Q: What does PBE give for CsPd4P2 in Cmmm?
A: The E_f is -0.46 eV atom⁻¹.

Q: What does PET-OMAD give for CaMg2Sb2 in P-3m1, No. 164?
A: The thermal pressure coefficient at 300 K from a machine-learning potential is 1.97 MPa/K.